DFT results

r2SCAN predicts that SrAu2F8 (space group I422) (remark: signs depend on the cell's orientation) has a lattice contribution to the linear electro-optic coefficient r41 of -0.62 pm/V.
r2SCAN predicts that Ga_Hg in Mg2HgZnTe4 (space group P-4m2, tetragonal) (substituted fraction x = 1/4) (remark: doubtful) has a cell spin magnetic moment of 0.250 μB and a max. atomic spin moment m_s of 0.055 μB.
r2SCAN+rVV10 gives LaPTe (space group Pnma, orthorhombic) a V_zz at the La nucleus of -2.70 ×10²¹ V/m², an EFG asymmetry parameter η at the La site of 0.00, an absolute value of eQV_zz/h at the lanthanum nucleus of 13.5 MHz, a highest La NQR frequency of 2.89 MHz, a V_zz at the P nucleus of -12.9 ×10²¹ V/m² and an EFG asymmetry parameter η at the P site of 0.56.
r2SCAN predicts that the (103) surface of SrMg5Si2 (space group Immm, orthorhombic) has a surface energy per unit area of 0.73 J m-2.
r2SCAN+D3(BJ) predicts that YHBr2 (space group P6_3/mmc, hexagonal) has a hole conductivity effective mass (directional harmonic mean) of 1.743 m_0, a polycrystalline shear modulus in the Voigt-Reuss-Hill approximation of 17.86 GPa, a Hill Young's modulus E_H of 44.36 GPa, an elastic stiffness constant C11 of 102.2 GPa and an elastic stiffness constant C12 of 24.56 GPa.
r2SCAN predicts that NaMg2IO6 (space group Pnnm) has an energy above the hull (EAH) of 0.0 meV atom⁻¹, an E_coh per atom of 4.02 eV per atom, a ρ_calc of 4.27 g/cm³ and a formation energy per atom including spin-orbit coupling of -1.728 eV per atom.
r2SCAN+rVV10 gives Sr2ZnZrSe5 (space group Cmc2_1, orthorhombic) a G of 27.5 GPa, an E of 69.4 GPa, a Poisson's ratio of 0.26, a ρ_calc of 5.26 g/cm³, a B of 47.7 GPa and a universal anisotropy factor A_U of 0.41.
HSE06 predicts that CaHfN2 (space group P4/nmm, tetragonal) has a ρ_calc of 6.557 g/cm³, a nearest-neighbor distance averaged over all atoms of 2.109 angstrom, a unit cell dimension a of 3.916 angstrom, a c lattice constant of 8.143 angstrom and an avg. NN distance at the Ca site (5 neighbors) of 2.686 angstrom.
r2SCAN+rVV10 gives FeRh(110) [Pm-3m] on top of PbSe(110) [Fm-3m] a shortest interfacial contact distance of 2.42 angstrom.
r2SCAN gives LaAu2Zn3 (space group P6/mmm, hexagonal) a cell volume per atom of 19.2 A^3/atom.
r2SCAN+rVV10 gives K2CaMgP2 (space group Ibam) a V_zz at the P nucleus of -2.50 ×10²¹ V/m² and an EFG asymmetry parameter η at the P site of 0.99.
vdW-DF2 predicts that Ta5Nb3Co8 (space group Cm, monoclinic) has a density of states N(E) averaged over approximately E_F ± 0.4 eV of 0.772 states/eV per atom.
r2SCAN + SOC gives Cs2TiO(P2O7) (space group Pnma, orthorhombic) a r²SCAN energy gap with spin-orbit interaction of 4.14 eV.
r2SCAN+U gives Mg3Ni5O8 (space group R-3m, rhombohedral) (300 K) a Λ_median of heat-carrying phonons of 86 nm, a v_median of heat-carrying phonons of 4.3 km s⁻¹ and a median relaxation time of heat-carrying phonons of 21 ps.
r2SCAN with HSE06 band edges gives Vac_O in β-La2WO6 (on the 4a site, fractional coordinates 0.17, 0.3, 0.25) (remark: further charges may be stable) a (+2/+1) charge transition level above the VBM of 3.91 eV, a (+2/+1) charge transition level below the CBM of 0.84 eV, a (+1/0) charge transition level above the VBM of 4.05 eV and a (+1/0) charge transition level below the CBM of 0.69 eV.
r2SCAN predicts that the (100) surface of Y2RhB10 (space group Pbam) (ending in half a plane of B over 2 B and, on the other side, ending in half a plane of B over Y) has an avg. surface energy γ_s of 2.51 J m-2 and a mean tensile surface stress averaged over in-plane directions of 0.6 N/m.
PBEsol gives TiPtPdZn (space group I-4m2, tetragonal) an elastic stiffness constant C13 of 161.8 GPa, an elastic stiffness constant C33 of 289.0 GPa, an elastic stiffness constant C44 of 90.56 GPa, a Poisson's ratio from the Hill-averaged bulk and shear moduli of 0.338, an isotropic aggregate V_P of 4.948 km s⁻¹ and a speed of sound (shear waves, polycrystal) of 2.448 km s⁻¹.
HSE06 gives KCu3O(SO4)2Cl (space group Pnma, orthorhombic) a calculated smallest valence-to-conduction band separation at the same k-point of 3.64 eV.
r2SCAN gives HfTiSi (space group I4/mmm, tetragonal) a softest optical mode frequency at q = 0 (negative if unstable) of 107.8 cm-1.
r2SCAN+rVV10 gives CsPaOS2 (space group P2_1/m, monoclinic) an electron effective mass of 32.00 m_0.
r2SCAN predicts that Sc4NS2 (space group Cmmm, orthorhombic) has an absolute value of eQV_zz/h at the sulfur nucleus of 0.710 MHz and a highest S NQR frequency of 0.355 MHz.
r2SCAN predicts that Ba3AlN3 (space group P6_3/m, hexagonal) has a G of 17.0 GPa, an E of 43.6 GPa, a Poisson's ratio of 0.28, a ρ_calc of 4.92 g/cm³, a B of 26.6 GPa and a universal anisotropy factor A_U of 1.5.
r2SCAN+rVV10 with HSE06 band edges gives interstitial H in Rb2Mg5As4 (space group Cmcm) a (+1/-1) charge transition level above the VBM of 1.13 eV and a (+1/-1) charge transition level below the CBM of 0.98 eV.
r2SCAN gives RhAuIn4 (space group P4/mmm, tetragonal) a unit cell dimension a of 4.506 angstrom, a c lattice constant of 6.583 angstrom, a ρ_calc of 9.432 g/cm³, a nearest-neighbor distance averaged over all atoms of 2.756 angstrom and an average bond length from In to its 10 closest atoms of 3.049 angstrom.